Calculated properties

r2SCAN predicts that intermetallic LaYAu (space group Amm2, #38) has an unscreened Drude plasma energy of 2.63 eV, a lowest bulk plasmon energy of 11.73 eV, a plasmonic quality factor −ε1/ε2 at 633 nm of 0.30, a fraction of incident sunlight absorbed by an opaque specimen of 42 %, a daylight transmittance of a 10 nm film of 29 % and a spectral width of the indefinite-permittivity range of 0.00 eV.
r2SCAN gives AsInO6Zn2 (space group C2/c, #15) a ratio of bulk modulus to shear modulus of 2.75, a speed of longitudinal sound waves of 6.25 km/s, a shear wave velocity of 3.09 km/s, a mean sound velocity vm of 3.47 km/s, a Debye temperature TD of 460 K and a minimum lattice thermal conductivity of 1.4 W/m·K.
MACE-MPA-0 (machine-learned potential) predicts that Co3PtN (cobalt platinum nitride) (space group P-4m2, #115) (remark: not the ground state) has an E_f of -0.08 eV per atom.
HSE06 with spin–orbit coupling predicts that holes in Zn3O(SO4)2 (space group Cmcm) has a thermoelectric power at 600 K and a carrier density of 1e+18 cm⁻³ of 696 μV/K, a thermoelectric power at 600 K and a carrier density of 1e+19 cm⁻³ of 498 μV/K, a thermoelectric power at 600 K and a carrier density of 1e+20 cm⁻³ of 302 μV/K and a thermoelectric power at 600 K and a carrier density of 1e+21 cm⁻³ of 116 μV/K.
HSE06 gives ruthenium diboride (RuB2) (space group Pmmn, #59) a DOS within ~0.4 eV of EF of 0.137 states/eV per atom.
r2SCAN predicts that V6PtAs (vanadium platinum arsenide) (space group Pm-3, #200) has an As quadrupolar coupling magnitude of 3.74 MHz and a highest As NQR frequency of 1.94 MHz.
r2SCAN predicts that V4GaC2 (space group Cmcm) has a C44 of 93.2 GPa, a C55 of 160 GPa and a C66 of 194 GPa.
r2SCAN predicts that Ca8In2Bi (space group Immm) has a total ms (with SOC) of 0.69 μB per formula unit.
PBEsol predicts that VRuIr2O8 (space group Immm) (remark: doubtful) has a V/N of 10.3 Å³/atom.
r²SCAN+rVV10 predicts that glassy indium gallium zinc oxide (In0.73Ga0.18Zn0.09O1.455) (remark: a learned potential made the glass) has a gravimetric density of 6.546 g cm⁻³, an E-modulus of 117.194 GPa, a ⟨CN_cation⟩ of 5.350, a mean bond length ⟨d⟩ of 2.110 Å and an energy of formation of -1.806 eV per atom.
PBE gives Ce6Si4S17 (space group P-1) a calculated smallest direct band-gap energy Eg,dir of 0.12 eV. Experimentally, it has a band gap of 2.56 eV (triclinic).
r2SCAN predicts that intermetallic FeRh5In4 (space group P4/mmm, #123) has an average Bader charge of Fe of 0.73 e, an average Bader charge of Rh of -0.68 e and an average Bader charge of In of 0.67 e.